Simulation summary

We ran r2SCAN+rVV10 on the MgS(100)/Ca₃Ti₂O₇(100) interface and found that its work of separation is 1.69 J/m2, its minimum interfacial distance is 2.12 Å and its interface dipole (ID) is 2.44 eV.

When the SrF₂(111)/MnPS₃(001) interface is calculated with r2SCAN+rVV10, the work of separation is 0.220 J/m2, the minimum interfacial distance is 3.00 Å and the interface dipole (ID) is -0.113 eV.

We ran r2SCAN+rVV10 on the Y₂SiO₅(111̄)/Te₂O₅(100) interface and found that its work of separation is 1.46 J/m2, its minimum interfacial distance is 1.93 Å and its interface dipole (ID) is -1.74 eV.

When the AlB2-type YSi₂(112̄0)/ferroelectric orthorhombic ZrO₂(110) interface, coincidence cell 3 is calculated with r2SCAN+rVV10 (remark: this method failed a lab check: work of separation), the work of separation is 1.53 J/m2.

We ran r2SCAN+rVV10 on Pmn21 Cu2HgSiS4(110) on P63mc GaN(10-10) and found that its work of separation is 0.75 J/m2, its minimum interfacial distance is 1.98 Å and its interface dipole (ID) is 0.56 eV.

When In(101)/LiYF₄(101) is calculated with r2SCAN+rVV10 (remark: this method failed a lab check: a work of adhesion's change between two substrates), the work of separation is 0.29 J/m2, the work of adhesion (capped at twice the metal surface energy) is 0.29 J/m2 and the equilibrium contact angle is 116 degrees.

When the WN(101̄0)/MoO₃(100) interface is calculated with r2SCAN+rVV10 (remark: this method failed a lab check: work of separation), the work of separation is 0.32 J/m2.

When the Zr₃AlN(021)/Nb₃Sn(100) interface is calculated with r2SCAN+rVV10, the work of separation is 3.57 J/m2, the minimum interfacial distance is 2.58 Å and the contact potential difference Φ(Zr₃AlN) − Φ(Nb₃Sn) is 0.41 eV.

When the cubic GeTe(110)/tetragonal BaTiO₃(100) interface is calculated with r2SCAN+rVV10, the work of separation is 0.724 J/m2, the minimum interfacial distance is 1.90 Å and the interface dipole (ID) is 0.443 eV.

When P63mc BeO(11-20) on P63mc CdSe(10-10) is calculated with r2SCAN+rVV10, the work of separation is 0.274 J/m2, the minimum interfacial distance is 2.40 Å and the interface dipole (ID) is -0.394 eV.

We ran r2SCAN+rVV10 on the CaO₂(001)/CaO(100) interface, coincidence cell 2 and found that its work of separation is 0.516 J/m2, its minimum interfacial distance is 2.38 Å and its interface dipole (ID) is 0.557 eV.

When CuPd(110) on TiN(001) (rock salt structure) is calculated with r2SCAN+rVV10, the work of separation is 2.46 J/m2, the work of adhesion (capped at twice the metal surface energy) is 2.46 J/m2, the equilibrium contact angle is 74.9 degrees and the interfacial separation is 2.23 Å.